First-principles data

| Crystal | Symmetry | Case | Method | Remark | Result | observed |
|---|---|---|---|---|---|---|
| BaV(PO4)2 | P-1, no. 2 | - | r2SCAN+U | - | conduction-band effective mass at 8° to the b direction 1.6 m_0; conduction-band effective mass 8° off the bc-plane normal 14 m_0 | - |
| Y6As3P2S | C2/m | - | r²SCAN | - | average Bader volume per Y atom 15.3 Å^3; average Bader volume per As atom 32.8 Å^3; average Bader volume per P atom 31.4 Å^3; average Bader volume per S atom 28.9 Å^3 | - |
| Ta3WSe8 | Cm | - | r2SCAN+rVV10 | - | worst-axis ρ0λ 187 ×10⁻¹⁶ Ω m²; transport spin polarization 62 % | - |
| beryllium hydroxide | P4_12_12, no. 92 | - | r²SCAN | - | formation energy per atom -1.81 eV atom⁻¹ | Be(OH)2 (tetragonal): formation enthalpy = -903 kJ/mol |
| Li2CoSnO4 (lithium cobalt tin oxide) | P2/m, no. 10 | - | MACE-MPA-0 (machine-learned potential) | - | max. Γ phonon freq. (computed cell) 539.4 cm-1 | - |
| tribarium silicate | I4/mcm, no. 140 | point defect Mo_Si, 1 in 4 | GW (G0W0@r2SCAN) | doubtful | calculated largest gap near EF 1.837 eV | - |
| Sr3Ag2Br8 | C2/m | - | HSE | - | calculated direct gap Eg^dir 4.09 eV; calculated band gap with SOC 4.07 eV | - |
| C6H3N2SBr | P-1, no. 2 | - | r2SCAN+rVV10 | - | CBM effective mass 6.60 m_0 | - |
| CdSc3C (cadmium scandium carbide) | Pm-3m, no. 221 | - | HSE | without LO-TO splitting | highest-frequency Γ mode without LO–TO splitting 409 cm-1 | - |
| In4Ga2O9 (indium gallium oxide) | C2/c, no. 15 | (3 1 -1) face | r²SCAN | - | γ_surf 1.19 J m⁻² | - |
| Mg14ZnCoO16 | P4/mmm | at 300 K | r2SCAN+U | - | frequency at 50% cumulative lattice thermal conductivity 71 cm-1; frequency at 90% cumulative lattice thermal conductivity 342 cm-1 | - |
| RbMg4Bi2As (rubidium magnesium bismuth arsenide) | P4/mmm, no. 123 | - | r2SCAN+rVV10 | - | electron mass m* in the basal (ab) plane 0.33 m_0; electron effective mass along [001] 0.15 m_0 | - |